crystal; space group; method; unsigned quadrupole coupling constant (QCC) of S [MHz]; highest NQR transition frequency for S [MHz]
C₁₅H₇F₃N₂OS; P1̄, triclinic; r2SCAN+rVV10; 47.8; 25.4